Computed values

Calculations on a H_i center in InNi4Sc in F-43m with DFT-r2SCAN yield an E_bind (single H interstitial) of -0.02 eV, a volume change on inserting one H atom of 3.7 Å^3 and a net spin moment change of the simulation cell after inserting one hydrogen atom of 0.00 μB.

With DFT-r2SCAN, we obtain for interstitial H in RbAg3Al2 in Cmcm (remark: in a cell of 12 atoms) an E_bind (single H interstitial) of -0.24 eV and a volume change on inserting one H atom of 1.1 Å^3.